{"formula": "Pd2PuSi2", "sg": "No. 139", "xc": "DFT (LDA)", "volume of the unit cell (10 atoms) [Å³]": 161.7}
{"formula": "Sr2ZrHfO6", "sg": "P4/mmm", "xc": "MACE-MPA-0 (machine-learned potential)", "unit cell volume [Å³]": 144.9, "number of formula units Z": 1}
{"formula": "GaAl3P2Sb2", "sg": "R3m", "xc": "SevenNet-0 (machine-learned potential)", "conventional cell volume (hexagonal axes) [Å³]": 603.0, "number of formula units Z": 3, "volume per atom [Å³]": 25.13}
{"formula": "ZnMgO2", "sg": "No. 31", "xc": "DFT (PBE)", "unit cell volume [Å³]": 98.21, "number of formula units Z": 2}